Simulation summary

## a-Ge36Si9Se55
a learned potential results
dens.: 4.279 g cm⁻³
atomic density: 35.737 atoms/nm³
mean coordination number ⟨r⟩: 2.910